Task: estimate the DFT-HSE06 result for B substituting for C (site 1 of 5) in Ta4V5WC5 in P3m1 (5% B).
Answer: density of states within about 0.4 eV of the Fermi level 0.298 states/eV per atom

Task: estimate the rev-vdW-DF2 result for AuGa2Sb3As6 in P3m1.
Answer: density of states within about 0.4 eV of the Fermi level 0.358 states/eV per atom

Task: estimate the OFR2 result for Ti3Ta3Ge4 in Amm2, No. 38.
Answer: density of states within about 0.4 eV of the Fermi level 0.391 states/eV per atom

Q: What does DFT-PBEsol give for Ta2Nb2MoP5 in P-6m2, No. 187?
A: The density of states within about 0.4 eV of the Fermi level is 0.299 states/eV per atom.